Calculated properties

* Sn3Pb3S2Se4 (space group C2), (010) plane strained biaxially by +1%: TPSSh computed minimum vertical band gap 0.364 eV
* C3H6Br2Cu2N6 (space group P21/m): r2SCAN+rVV10 d_interlayer (bulk) 7.34 Å, shortest interlayer contact distance d_min 2.59 Å
* HfTiNi2 (space group P21/m): r2SCAN meta-GGA stiffness matrix element C11 230 GPa, stiffness matrix element C12 132 GPa, stiffness matrix element C13 130 GPa, stiffness matrix element C22 238 GPa, stiffness matrix element C23 144 GPa, stiffness matrix element C33 196 GPa
* Sb2OTe2 (space group C2/m), vacant oxygen site, under the most favorable growth conditions for the defect: r2SCAN+rVV10 with HSE06 band edges (remark: further charges may be stable) E_form (EF at midgap) 0.69 eV
* Y4Pd2InGe4 (space group C2/m): r2SCAN meta-GGA plasma frequency 2.14 eV, vF,rms 3.76 ×10⁵ m/s, ρ0λ product 43.6 ×10⁻¹⁶ Ω m², minimum unscreened plasma frequency 1.45 eV, largest principal plasma frequency 2.82 eV, ρλ product along the best axis 27.0 ×10⁻¹⁶ Ω m²
* V3IBr7 (space group Cm): r2SCAN+U+rVV10 enthalpy of formation -1.02 eV/atom
* Tc3Co (space group P63/mmc), (0001) surface: r2SCAN meta-GGA surface formation energy 2.62 J/m2
* Mg4La2IrRh (space group Amm2), (010) surface plane, film thickness 6.2 Å: DFT (PBEsol) computed band gap 0.00 eV
* BaCuGa (space group P-1): r2SCAN+rVV10 plasma frequency 2.83 eV, vF,rms 4.19 ×10⁵ m/s, ρ0λ product 26.8 ×10⁻¹⁶ Ω m², minimum unscreened plasma frequency 1.99 eV, largest principal plasma frequency 3.26 eV, ρλ product along the best axis 21.0 ×10⁻¹⁶ Ω m²
* TiNb3Co7Cu (space group R3m), -1.5% strain applied along the [11-20] axis: r2SCAN meta-GGA atomic volume 12.3 Å^3/atom
* La3CdFe4O12 (space group Pm): r2SCAN+U atomic volume 11.8 Å^3/atom
* CaFe2Si2 (space group Fmmm): BEEF-vdW (remark: doubtful) atomic volume 15.4 Å^3/atom
* ScNi4Sb (space group F-43m): r2SCAN meta-GGA avg. Bader vol. (Sc) 10.0 Å³, avg. Bader vol. (Ni) 12.5 Å³, avg. Bader vol. (Sb) 20.2 Å³
* Sc5W2AlB8C2 (space group P-6m2): r2SCAN+rVV10 net spin moment 0.00 μB/atom
* Li2TaNbO6 (space group R3), at T = 600 K: r2SCAN meta-GGA median mean free path of heat carriers 8.5 nm, median speed of heat-carrying phonons 3.3 km/s, median lifetime of heat-carrying phonons 2.3 ps
* Nb2Os (space group P-3m1): SevenNet-l3i5 (machine-learned potential) minimum optical phonon frequency ω_min at the Γ point (imaginary modes negative) 92.69 1/cm
* PbZrO3/LaAl0.5Y0.5O3 heterostructure on PbZrO3(001): a dielectric-dependent hybrid with spin–orbit coupling (remark: this method failed a lab check: barrier for electrons) band offset CBM(LaAl0.5Y0.5O3) − CBM(PbZrO3) 2.166 eV
* V2MnRh3 (space group Cmmm): r2SCAN with spin–orbit coupling μ₀M_spin 0.18 T
* ZrCuAg2 (space group Pmm2): r2SCAN meta-GGA unscreened plasma energy of the conduction electrons 4.38 eV, lowest principal unscreened plasma frequency 3.02 eV, lowest bulk plasmon energy 10.62 eV, negative of the ratio of the real to the imaginary part of the permittivity at 633 nm 0.74, absorptance averaged over the solar spectrum in the opaque limit 32 %, visible transmittance T_vis at a film thickness of 10 nm 31 %
* Sc2Zr8O19 (space group P-4m2): r2SCAN meta-GGA enthalpy of formation -3.69 eV/atom
* K2CmF6 (space group Immm): r2SCAN shifted to the HSE06 gap refractive index in the long-wavelength limit 1.55, electronic contribution to the dielectric constant 2.41, refractive index n (λ = 589 nm) 1.59, long-wavelength birefringence 0.064, birefringence at a wavelength of 589 nm 0.063, photon energy hν at the 1 per micron onset of direct absorption 2.82 eV
* CeRuIn (space group C2/m): r2SCAN meta-GGA CIE 1976 lightness 75, CIELAB a* 0.00, b* coordinate in CIELAB colour space 3, C* 3
* Na2BaCoV2O8 (space group P-3): r2SCAN+U avg. on-site spring constant k of Na 46 N/m, avg. on-site spring constant k of Ba 84 N/m, avg. on-site spring constant k of Co 165 N/m, avg. on-site spring constant k of V 826 N/m, avg. on-site spring constant k of O 230 N/m
* BaMg5Sb4 (space group P-3m1): r2SCAN+rVV10 enthalpy of formation -0.71 eV/atom